Calculated properties

## Te (Pm-3m)
r2SCAN results
unit cell volume: 32.48 Å³
number of atoms in the cell: 1

## Zn4GaAl (Pmmm)
SG4 results
cell volume: 90.58 Å³
number of formula units Z: 1